At the r2SCAN+rVV10 shifted to the HSE06 gap level, TiNbO4(OH) (space group Pnma) shows a photon energy hν at the 1 per micron onset of direct absorption of 4.86 eV, a theoretical offset of the absorption onset above the band gap of 0.23 eV, a photon energy hν at the 10 per micron onset of direct absorption of 4.97 eV, an α_dir(589 nm) of 0.00 per μm and a η_max of an ideal 0.5 μm thick solar cell (direct transitions only) of 0.0 %.

At the r2SCAN shifted to the HSE06 gap level, CaGaF5 (space group C2/c) shows a photon energy hν at the 1 per micron onset of direct absorption of 8.84 eV, a theoretical offset of the absorption onset above the band gap of 0.39 eV, a photon energy hν at the 10 per micron onset of direct absorption of 9.52 eV, an α_dir(589 nm) of 0.00 per μm and a η_max of an ideal 0.5 μm thick solar cell (direct transitions only) of 0.0 %.

According to r2SCAN+rVV10 shifted to the HSE06 gap, C18H15NO2 (space group P-1) has a photon energy hν at the 1 per micron onset of direct absorption of 3.93 eV, a theoretical offset of the absorption onset above the band gap of 0.04 eV, a photon energy hν at the 10 per micron onset of direct absorption of 3.96 eV, an α_dir(589 nm) of 0.00 per μm and a η_max of an ideal 0.5 μm thick solar cell (direct transitions only) of 0.1 %.

At the r2SCAN+rVV10 shifted to the HSE06 gap level, ZrSnF6 (space group P2/c) shows a photon energy hν at the 1 per micron onset of direct absorption of 5.03 eV, a theoretical offset of the absorption onset above the band gap of 0.00 eV, a photon energy hν at the 10 per micron onset of direct absorption of 5.34 eV, an α_dir(589 nm) of 0.00 per μm and a η_max of an ideal 0.5 μm thick solar cell (direct transitions only) of 0.0 %.

According to r2SCAN+U shifted to the HSE06 gap, CrAmTeO6 (space group P-31c) has a photon energy hν at the 1 per micron onset of direct absorption of 3.32 eV, a theoretical offset of the absorption onset above the band gap of 0.05 eV, a photon energy hν at the 10 per micron onset of direct absorption of 4.53 eV, an α_dir(589 nm) of 0.00 per μm and a η_max of an ideal 0.5 μm thick solar cell (direct transitions only) of 1.4 %.

According to r2SCAN+rVV10 shifted to the HSE06 gap, C7H6ClNO2 (space group P-1) has a photon energy hν at the 1 per micron onset of direct absorption of 4.62 eV, a theoretical offset of the absorption onset above the band gap of 0.00 eV, a photon energy hν at the 10 per micron onset of direct absorption of 4.63 eV, an α_dir(589 nm) of 0.00 per μm and a η_max of an ideal 0.5 μm thick solar cell (direct transitions only) of 0.0 %.

According to r2SCAN+rVV10 shifted to the HSE06 gap, C11H13CuNO6 (space group P2_1) has a photon energy hν at the 1 per micron onset of direct absorption of 3.71 eV, a theoretical offset of the absorption onset above the band gap of 0.10 eV, a photon energy hν at the 10 per micron onset of direct absorption of 5.72 eV, an α_dir(589 nm) of 0.00 per μm and a η_max of an ideal 0.5 μm thick solar cell (direct transitions only) of 0.3 %.

At the r2SCAN+rVV10 shifted to the HSE06 gap level, (NH4)2NbOF5 (space group C2/c) shows a photon energy hν at the 1 per micron onset of direct absorption of 6.39 eV, a theoretical offset of the absorption onset above the band gap of 0.02 eV, a photon energy hν at the 10 per micron onset of direct absorption of 7.42 eV, an α_dir(589 nm) of 0.00 per μm and a η_max of an ideal 0.5 μm thick solar cell (direct transitions only) of 0.0 %.